compound; symmetry; method; result
LuIrF₆; R-3; r²SCAN; "unit cell volume (hexagonal axes) 348.2 Å³; number of atoms in the cell 24"
Mg₂SnGeO₆; Cm; MACE-MPA-0 (machine-learned potential); unit cell volume (20 atoms) 244.0 Å³
Cd₄ZnSe₂Te₃; Imm2; AM05; "unit cell volume 629.1 Å³; number of formula units Z 2"
RbSbTe₂; R-3m; r²SCAN; "unit cell volume (hexagonal axes) 452.8 Å³; number of formula units Z 3"
Co₃GeSi₄; R3; LDA; "unit cell volume (hexagonal axes) 281.2 Å³; number of atoms in the cell 24"
CrFePt₂P₂; P-62m; PET-OMat-S (machine-learned potential); "unit cell volume 254.1 Å³; number of formula units Z 3"
Nb₃MoO₈; Cmmm; PET-OMat-S (machine-learned potential); "unit cell volume 297.9 Å³; number of atoms in the cell 24"
Li₆US₆; R-3m; r²SCAN; "unit cell volume (hexagonal axes) 848.2 Å³; number of atoms in the cell 39"
Cr₂IrAl₂B₂; Cmmm; r²SCAN; "unit cell volume 146.6 Å³; number of atoms in the cell 14; volume per atom 10.47 Å³"
NbMnB₂; Pnma; r²SCAN; "unit cell volume 157.8 Å³; number of atoms in the cell 16"
MgCu2-type ZrZn₂; -; rVV10; "unit cell volume 410.2 Å³; number of atoms in the cell 24"
MnPdF₆; I4/m; r2SCAN+U; unit cell volume (16 atoms) 229.6 Å³